Formula; Space group; Method; Result
VZrHf2O8; C2/m; MACE-MPA-0 (machine-learned potential); "unit cell volume (24 atoms) 255.7 Å³; volume per atom 10.65 Å³"
TiSi3O8; P-4; GGA-PBE; "unit cell volume 211.0 Å³; number of formula units Z 1"